According to r²SCAN, tetragonal Au2 Co2 Ta2 W1 [I4/mmm] has a volume of the unit cell of 215.0 Å³ and a number of atoms in the cell of 14.

At the HSE06 level, orthorhombic K6 Li4 O5 [P222$_{1}$] shows a volume of the unit cell of 497.4 Å³ and a number of atoms in the cell of 30.

At the r2SCAN+SOC level, rhombohedral Ca4 H1 I1 N2 [R$\bar{3}$m] shows a volume of the unit cell (hexagonal axes) of 463.8 Å³ and a number of atoms in the cell of 24.

According to PBE+U, orthorhombic Al8 Gd3 Rh3 [Immm] has a volume of the unit cell (Z = 2) of 530.0 Å³ and a volume per atom of 18.93 Å³.